K3ZnH5 in I4/mcm; PBEsol; unit cell volume (36 atoms): 603.5 Å³; volume per atom: 16.77 Å³
Eu4Rh3Ga16 in P4/mmm; PBE+U; unit-cell volume (Z = 1): 450.3 Å³
intermetallic Ta3TiPt2Al6 in P3m1; r2SCAN; unit cell volume: 184.9 Å³; number of formula units Z: 1
scandium indium gallium nitride (Sc2InGa2N5) in R3m; LDA; cell volume (hexagonal axes): 316.2 Å³; number of formula units Z: 3
yttrium bismuth oxide (YBi3O6) in P2_1; r2SCAN; volume of the conventional unit cell: 1378 Å³; number of atoms in the cell: 80; volume per atom: 17.23 Å³
scandium titanium nitride (ScTiN) in R-3m; r2SCAN; volume of the unit cell (hexagonal axes, Z = 6): 252.7 Å³
LiMgPt2Sb2 in R3m; r2SCAN; unit cell volume (hexagonal axes, Z = 3): 361.6 Å³
strontium gallium selenide (Sr3Ga2Se6) in I4/mmm; MACE-MPA-0 (machine-learned potential); volume of the conventional unit cell: 614.1 Å³; number of formula units Z: 2; volume per atom: 27.91 Å³
intermetallic LaCu2Sn2 in P4/nmm; PBE; cell volume V: 219.3 Å³; number of formula units Z: 2; volume per atom: 21.93 Å³
Ag7Al3 in Pm; r2SCAN; unit cell volume: 166.3 Å³; number of formula units Z: 1
Ca6SiGeO2 in P4/mmm; HISS; cell volume: 207.8 Å³; number of atoms in the cell: 10; volume per atom: 20.78 Å³
FeCo3 in Pm-3m; PBE; unit-cell volume (Z = 1): 44.46 Å³
CrZrCN in R3m; MS1 (remark: not the ground state); cell volume V (hexagonal axes, 12 atoms): 130.9 Å³; volume per atom: 10.91 Å³
FeSi-type cobalt monosilicide; optB88-vdW; unit cell volume: 87.60 Å³; number of atoms in the cell: 8
Tl2(C3H6)(B12H12) in P3; r²SCAN+rVV10; volume of the unit cell: 407.4 Å³; number of atoms in the cell: 35
MgCu2TiTe4 in Pmm2; r2SCAN; unit-cell volume (Z = 1): 230.7 Å³